Ge$_{2}$PtSnSr (space group I4mm) by r2SCAN meta-GGA -> ε$_{2}$ at 3 eV excluding the intraband (Drude) term 15, ε$_{2}$ at 5 eV excluding the intraband (Drude) term 7.5
BLa$_{3}$S$_{6}$ (space group Cmc2$_{1}$), for T = 600 K by r2SCAN meta-GGA -> phonon frequency below which 50% of the heat is carried for a grain size of 100 nm 39 1/cm, phonon frequency below which 90% of the heat is carried for a grain size of 100 nm 146 1/cm
C$_{12}$H$_{20}$Cl$_{2}$N$_{2}$O$_{2}$Pd (space group P2$_{1}$) by r²SCAN+rVV10 -> E$_{f}$ -0.2 eV per atom
AsBeGaTe (space group R3m), (01$\bar{1}$5) facet by r²SCAN+rVV10 (remark: may be polar) -> surface energy γ 0.9 J/m2
Al$_{4}$PtRuY$_{2}$ (space group Amm2) by r2SCAN meta-GGA -> D(E$_{F}$) 0.54 per eV per atom
NSnTe (space group P2$_{1}$/c) by r²SCAN+rVV10 -> mean atomic volume 32 Å3/atom
Pt(111)/ZrB$_{12}$(111) junction, coincidence cell 2 by r²SCAN+rVV10 -> ideal work of separation 4.99 J/m2, minimum interfacial distance 2.02 angstrom, work function of the film minus that of the substrate 0.354 eV
Na$_{3}$O$_{6}$RuZn$_{2}$ (space group C2/m) by r²SCAN shifted to the HSE06 gap -> calculated offset of the absorption onset above the band gap 0.04 eV, direct absorption onset at α = 10 μm⁻¹ 2.73 eV, direct contribution to the absorption coefficient at 589 nm 0.00 per μm, ideal solar conversion efficiency of a 0.5 micron thick PV cell without phonon-assisted absorption 11.5 %